DFT results

Task: estimate the DFT (r2SCAN) result for orthorhombic Al5 Ge1 [No. 65].
Answer: elastic constant C11 108 GPa, elastic constant C12 75.0 GPa, elastic constant C13 73.2 GPa, elastic constant C22 108 GPa, elastic constant C23 73.2 GPa and elastic constant C33 106 GPa

Task: estimate the r²SCAN+rVV10 shifted to the HSE06 gap result for orthorhombic Pa1 Pd1 Rb1 S3 [No. 63].
Answer: calculated energy difference ΔE (absorption onset minus band gap) 0.30 eV, photon energy at which the direct absorption coefficient reaches 10 μm⁻¹ 1.98 eV, α_direct at λ = 589 nm 7.2 per μm and theoretical maximum power conversion efficiency of a 0.5 μm thick solar cell from direct absorption 20.9 %

Q: What does r²SCAN shifted to the HSE06 gap give for monoclinic Ag3 As3 In2 O12 [No. 15]?
A: The calculated energy difference ΔE (absorption onset minus band gap) is 0.81 eV, the photon energy at which the direct absorption coefficient reaches 10 μm⁻¹ is 4.86 eV, the α_direct at λ = 589 nm is 0.20 per μm and the theoretical maximum power conversion efficiency of a 0.5 μm thick solar cell from direct absorption is 9.5 %.

Q: What does r²SCAN+rVV10 give for the monoclinic Ge1 Na1 O5 Sb1 (110) surface [No. 15]?
A: The surface energy is 1.41 J/m².

Task: estimate the hybrid DFT (HSE06) result for the monoclinic S1 Si2 Te3 (20-1) surface [No. 8] (terminated by Te over Te and 2 Si, from the bulk band edges).
Answer: E_vac − E_CBM 4.06 eV

Q: What does rev-vdW-DF2 give for YSiTe3 [P-31m]?
A: The formation energy from the elements is -0.75 eV atom⁻¹.

Q: What does r²SCAN+SOC give for Ag2BiScSe4 [P2/m] (remark: The undoped crystal's own electrons and holes change the coefficient by 10 μV/K or more up to 10¹⁸ per cm³ at 600 K and up to 10¹⁹ at 900 K, and the second set's often at heavier doping and lower temperature too. Those values hang on the gap, and on giving electrons and holes the same relaxation time. r2SCAN usually makes a gap too narrow. HSE06 gives these bands a gap of 0.70 eV)?
A: The intrinsic S at room temperature is 47 uV/K, the intrinsic S at 600 K is 28 uV/K and the intrinsic S at 900 K is 44 uV/K.

Q: What does r²SCAN shifted to the HSE06 gap give for KPtPaS3 [Cmcm]?
A: The refractive index in the long-wavelength limit is 2.84, the clamped-ion dielectric permittivity ε(∞) is 8.08, the n(589 nm) is 3.75, the birefringence in the long-wavelength limit is 0.726, the birefringence at a wavelength of 589 nm is 2.211 and the photon energy at which the direct absorption coefficient reaches 1 μm⁻¹ is 1.65 eV.

Task: estimate the r²SCAN+rVV10 result for CsYbGeS3 [Cmcm].
Answer: magnetic moment at the Yb site 0.18 μ_B

Task: estimate the DFT (r2SCAN) result for Ta5Nb6Sb [Immm].
Answer: n(Ta 5d) per atom summed over filled states 4.0, barycentre of the filled part of the Ta 5d band referenced to the Fermi energy -1.69 eV, n(Nb 4d) per atom summed over filled states 4.3, barycentre of the filled part of the Nb 4d band referenced to the Fermi energy -1.84 eV, n(Sb 5s) per atom summed over filled states 1.4 and barycentre of the filled part of the Sb 5s band referenced to the Fermi energy -10.76 eV

Q: What does DFT (r2SCAN) give for tetragonal Bi2 Cl1 Nd1 O4 [No. 123] (at 600 kelvin)?
A: The median free path ℓ of the phonons that carry heat is 9.9 nm, the v_median of heat-carrying phonons is 2.2 km s⁻¹ and the median lifetime of heat-carrying phonons is 4.9 ps.

Q: What does DFT (r2SCAN) give for the orthorhombic Mn2 Ni3 Pt3 (112) surface [No. 47] (terminated by Mn2 Ni3 Pt3 over Mn2 Ni3 Pt3)?
A: The WF is 4.78 eV.